Calculated properties

compound, space group, theory, calculated minimum direct energy gap [eV]
NiRuSbO6, #163, hybrid DFT (HSE06), 2.22